Ca2AuZn (space group Amm2, #38) | r2SCAN | states at Fermi level with spin-orbit coupling 0.60 per eV per atom
BaSrPt2Sn4 (space group Amm2) | r2SCAN | states at Fermi level with spin-orbit coupling 0.36 per eV per atom
Tl2HfSnTe4 (space group P2/m) | r2SCAN+rVV10 | states at Fermi level with spin-orbit coupling 0.02 per eV per atom
CaGaSn (space group P3m1, #156) | r2SCAN | states at Fermi level with spin-orbit coupling 0.34 per eV per atom
In4SbAs3 (space group P-43m) | r2SCAN+rVV10 | states at Fermi level with spin-orbit coupling 0.00 per eV per atom
PdAuAl (space group Cmcm, #63) | r2SCAN | states at Fermi level with spin-orbit coupling 0.27 per eV per atom
Ni5Pt7 (space group Cmmm, #65) | r2SCAN | states at Fermi level with spin-orbit coupling 1.06 per eV per atom | cohesive energy with spin-orbit coupling 4.98 eV/atom
TiFe4Ir (space group F-43m) | r2SCAN | states at Fermi level with spin-orbit coupling 0.82 per eV per atom | cohesive energy with spin-orbit coupling 5.11 eV/atom
Y8PtIn2 (space group C2/m, #12) | r2SCAN | states at Fermi level with spin-orbit coupling 0.86 per eV per atom
Ag12Sb4S13 (space group I-43m, #217) | r2SCAN | states at Fermi level with spin-orbit coupling 0.78 per eV per atom
Ba4YRe2O12 (space group R-3m, #166) | r2SCAN | states at Fermi level with spin-orbit coupling 0.33 per eV per atom
Zr2CuAu (space group Pmma, #51) | r2SCAN | states at Fermi level with spin-orbit coupling 0.56 per eV per atom